Q: What does r2SCAN with HSE06 band edges give for nitrogen on the boron site in wurtzite boron nitride?
A: The (2+/+) thermodynamic transition level above the valence band edge is 1.31 eV, the (2+/+) thermodynamic transition level below the conduction band edge is 5.22 eV, the (+/0) thermodynamic transition level above the valence band edge is 2.75 eV, the (+/0) thermodynamic transition level below the conduction band edge is 3.78 eV, the (0/−) thermodynamic transition level above the valence band edge is 4.53 eV and the (0/−) thermodynamic transition level below the conduction band edge is 2.00 eV.

Task: estimate the DD-RSH-CAM result for interstitial hydrogen in parawollastonite (calcium metasilicate) in P21/c.
Answer: (+/−) thermodynamic transition level above the valence band edge 6.39 eV and (+/−) thermodynamic transition level below the conduction band edge 2.73 eV